Simulation summary

According to r²SCAN, Ba$_3$Sn$_2$ (P4$_3$2$_1$2) has a largest ω$_{LO}$ among the polar modes of 142 cm-1.

At the Boltzmann equation in r2SCAN level, kesterite Ag$_2$FeSnS$_4$ (remark: without scattering by spins) shows a κ$_L$,max/κ$_L$,min at 300 K (r2SCAN, BTE) of 1.01, a lattice contribution to the thermal conductivity along the least conducting axis at 300 K, calculated by solving the BTE with the r²SCAN functional of 1.02 W/m-K and a directionally averaged lattice thermal conductivity κ$_L$ at 300 K from the r2SCAN phonon BTE of 1.02 W/m-K.